First-principles data

Lu2BeO4 in Cmc2_1 by r²SCAN => volume of the conventional unit cell (Z = 4) 326.2 Å³
Co4PdNi2 in Cm by EAM (force field) => volume of the conventional unit cell (14 atoms) 164.4 Å³, volume per atom 11.75 Å³
GaSe in P6_3/mmc by PET-MAD-S 1.6 (machine-learned potential) => volume of the unit cell (Z = 2) 82.65 Å³, volume per atom 20.66 Å³
CdV4O9 in P4/n by r²SCAN+U => unit cell volume (28 atoms) 339.1 Å³
AgCoF4 in Cmmm by r²SCAN (remark: not the ground state) => volume of the conventional unit cell (Z = 2) 164.8 Å³
B1 RbCl by PBE+D3(BJ) => volume of the conventional unit cell (Z = 4) 290.9 Å³
FeAl in Pm-3m by MEAM (force field) => conventional cell volume 24.88 Å³, number of atoms in the cell 2
tetragonal SrC2 by r²SCAN => unit cell volume (6 atoms) 114.8 Å³
SrPt3Zn2 in P6/mmm by r²SCAN => conventional cell volume 108.6 Å³, number of atoms in the cell 6
In2PAs in P4/mmm by GGA-PBEsol => volume of the unit cell 85.75 Å³, number of formula units Z 1
RbNaHgF6 in P312 by DFT-LDA => unit cell volume 157.0 Å³, number of formula units Z 1
YMgCo2 in Pmma by GGA-PBEsol => unit cell volume 140.1 Å³, number of atoms in the cell 8
GeBiSbTe4 in I-4m2 by GGA-PBEsol => cell volume 438.0 Å³, number of atoms in the cell 14, volume per atom 31.28 Å³
MoB in P2_1/m by GGA-PBEsol => conventional cell volume (Z = 2) 40.73 Å³, volume per atom 10.18 Å³
SrAgBi in P63mc by HSE => unit cell volume (Z = 2) 182.2 Å³
CuRe2(NH3)4O8 in P-1 by r²SCAN+rVV10 => volume of the unit cell (Z = 1) 273.8 Å³, volume per atom 10.14 Å³